Calculated properties

Within r²SCAN+rVV10, KB<sub>5</sub>C in Pnma, #62 is found to have a unit cell volume of 278.6 Å³ and a number of atoms in the cell of 28.
Within LDA, Xe in Im-3m is found to have a unit cell volume of 102.3 Å³ and a number of atoms in the cell of 2.